Crystal & Symmetry & Functional & Shear modulus [GPa] & Young modulus [GPa] \\
\hline
Fe(OH)2 & P-3m1 & r2SCAN+U+rVV10 & 25 & 67 \\